- RbScO2 [No. 194]: DFT (r2SCAN) density 4.61 g/cm³, cohesive energy 5.55 eV/atom
- Na3BO3 [No. 36]: DFT (r2SCAN) energy above competing phases -71 meV/atom